Calculations on orthorhombic CaPdPt (#74) with DFT (r2SCAN) (remark: metallic, and in good metals electrons carry most of the heat) yield a bulk/shear modulus ratio of 2.44, a speed of longitudinal sound waves of 4.39 km/s, a shear sound velocity of 2.26 km/s, an average speed of sound of 2.53 km/s, a Debye temperature of 284 K and a κL,min of 0.70 W m⁻¹ K⁻¹.
With DFT (r2SCAN), we obtain for tetragonal CGe2Sc2Y2 (#139) (remark: metallic, and in good metals electrons carry most of the heat) a bulk/shear modulus ratio of 1.30, a speed of longitudinal sound waves of 6.19 km/s, a shear sound velocity of 3.81 km/s, an average speed of sound of 4.21 km/s, a Debye temperature of 456 K and a κL,min of 1.0 W m⁻¹ K⁻¹.
Calculations on Ti2Zn5Sn (Pbam) with DFT (r2SCAN) (remark: metallic, and in good metals electrons carry most of the heat) yield a bulk/shear modulus ratio of 1.64, a speed of longitudinal sound waves of 5.25 km/s, a shear sound velocity of 3.04 km/s, an average speed of sound of 3.38 km/s, a Debye temperature of 403 K and a κL,min of 1.0 W m⁻¹ K⁻¹.
With DFT (r2SCAN), we obtain for argyrodite-type Ag7AsS6 a bulk/shear modulus ratio of 3.44, a speed of longitudinal sound waves of 3.40 km/s, a shear sound velocity of 1.55 km/s, an average speed of sound of 1.75 km/s, a Debye temperature of 190 K and a κL,min of 0.48 W m⁻¹ K⁻¹.
With r2SCAN+U+rVV10, we obtain for rhombohedral Mn3NiO8 (#166) a bulk/shear modulus ratio of 1.51, a speed of longitudinal sound waves of 5.66 km/s, a shear sound velocity of 3.35 km/s, an average speed of sound of 3.71 km/s, a Debye temperature of 508 K and a κL,min of 1.5 W m⁻¹ K⁻¹.
Calculations on rhombohedral LiNbO6Sr3 (#167) with DFT (r2SCAN) yield a bulk/shear modulus ratio of 1.94, a speed of longitudinal sound waves of 5.90 km/s, a shear sound velocity of 3.26 km/s, an average speed of sound of 3.63 km/s, a Debye temperature of 448 K and a κL,min of 1.2 W m⁻¹ K⁻¹.
With DFT (r2SCAN), we obtain for ScMn5Al7 (Imm2) (remark: metallic, and in good metals electrons carry most of the heat) a bulk/shear modulus ratio of 1.24, a speed of longitudinal sound waves of 6.55 km/s, a shear sound velocity of 4.08 km/s, an average speed of sound of 4.50 km/s, a Debye temperature of 541 K and a κL,min of 1.3 W m⁻¹ K⁻¹.
With DFT (r2SCAN), we obtain for Ba3YB9O18 (P63/m) a bulk/shear modulus ratio of 1.87, a speed of longitudinal sound waves of 5.04 km/s, a shear sound velocity of 2.82 km/s, an average speed of sound of 3.14 km/s, a Debye temperature of 405 K and a κL,min of 1.1 W m⁻¹ K⁻¹.
With r2SCAN+rVV10, we obtain for orthorhombic La2MnSe5Sn (#36) a bulk/shear modulus ratio of 2.24, a speed of longitudinal sound waves of 3.92 km/s, a shear sound velocity of 2.07 km/s, an average speed of sound of 2.31 km/s, a Debye temperature of 233 K and a κL,min of 0.51 W m⁻¹ K⁻¹.
Calculations on trigonal Fe4Ga3Ti2 (#164) with DFT (r2SCAN) (remark: metallic, and in good metals electrons carry most of the heat) yield a bulk/shear modulus ratio of 2.14, a speed of longitudinal sound waves of 5.20 km/s, a shear sound velocity of 2.79 km/s, an average speed of sound of 3.11 km/s, a Debye temperature of 393 K and a κL,min of 1.1 W m⁻¹ K⁻¹.
With DFT (r2SCAN), we obtain for rhombohedral InO6RhSr3 (#167) a bulk/shear modulus ratio of 1.87, a speed of longitudinal sound waves of 5.75 km/s, a shear sound velocity of 3.21 km/s, an average speed of sound of 3.57 km/s, a Debye temperature of 442 K and a κL,min of 1.2 W m⁻¹ K⁻¹.
With DFT (r2SCAN), we obtain for orthorhombic AuGeS3Sc (#63) a bulk/shear modulus ratio of 1.93, a speed of longitudinal sound waves of 4.19 km/s, a shear sound velocity of 2.32 km/s, an average speed of sound of 2.59 km/s, a Debye temperature of 280 K and a κL,min of 0.65 W m⁻¹ K⁻¹.